Computed values

NiAs-type CuSn by DFT-r2SCAN => bulk modulus 90 GPa
MnTi3S6 in P-31c by DFT-r2SCAN => quadrupole coupling size (S) 3.94 MHz, highest NQR line (S) 2.00 MHz
gadolinium aluminate in Imma, (110) surface plane, outermost layer a half-occupied layer of GdO, subsurface O by DFT-r2SCAN => moment within spheres of topmost atoms (Gd) 6.79 μB
manganese dioxide in P42/m by r²SCAN+U => net magnetic moment 0.00 μB/atom
manganese ditelluride in R-3m by DFT (LDA) (remark: doubtful: it includes the strain energy of another functional's geometry) => formation energy -0.01 eV/atom; vs lab value: MnTe2 (cubic, Pa-3): formation enthalpy = -123.4 kJ/mol (298 K)
Co8PtIr in P3m1 by PBEsol+DMFT => largest lasting moment of a d shell in the paramagnet 1.029 μB, largest instantaneous moment of a d shell 1.690 μB, mass enhancement of the quasiparticles 2.279
AgPtAuF6 in P-31c by DFT-r2SCAN => hole mass (in the ab plane) 3.3 m_e, hole mass (along c) 2.4 m_e
Ni2BeSi2 in P-3m1 by DFT-r2SCAN => density 5.41 g/cm³, energy above competing phases -22 meV/atom, cohesive energy 4.96 eV/atom, states at Fermi level 0.21 per eV per atom
Sr2Zr3O8 in C2/m, Li_Sr center by DFT-HSE06 (remark: further charges may be stable) => transition level above valence band (+1/-1) 0.94 eV, transition level below conduction band (+1/-1) 4.57 eV
YIrF7 in P21/c by DFT-r2SCAN => elastic constant (C44) 54.0 GPa, elastic constant (C55) 45.5 GPa, elastic constant (C66) 38.2 GPa, elastic constant (C15) 21.6 GPa, elastic constant (C25) -17.2 GPa, elastic constant (C35) -1.4 GPa
barium hexahydroxocuprate(II) in P21/c by DFT-r2SCAN => net magnetic moment 0.00 μB/atom
ordered Sr2Mg0.5Zn0.5 in P4/mmm by DFT-r2SCAN => interband ε2 (3 eV) 3.9, interband ε2 (5 eV) 2.3